DFT results

At the r²SCAN+rVV10 level, a statistically disordered mixed crystal of B0.967V0.033N (P6_3/mmc) (remark: The cell didn't keep the structure that is given, since its atoms moved up to 1.1 Å from their sites, so its values are those of a distorted form) shows a mean bond length d_av(B–N) of 1.45 Å and a mean bond length d_av(V–N) of 1.86 Å.